DFT results

Within r2SCAN with HSE06 band edges, the O self-interstitial in Zn₂OS (space group I4̄2d) is found to have a number of unpaired electrons per defect of charge +1 of 1 and a number of unpaired electrons per defect of charge 0 of 0.00.
Within r2SCAN, MgAg4Sb (space group C2/m) is found to have a number of electrons in occupied 4d states per Ag atom of 9.9, an occupied Ag 4d band center relative to the Fermi level of -5.17 eV, a number of electrons in occupied 5s states per Sb atom of 1.9, an occupied Sb 5s band center relative to the Fermi level of -9.58 eV, a number of electrons in occupied 5p states per Sb atom of 4.0 and an occupied Sb 5p band center relative to the Fermi level of -3.74 eV.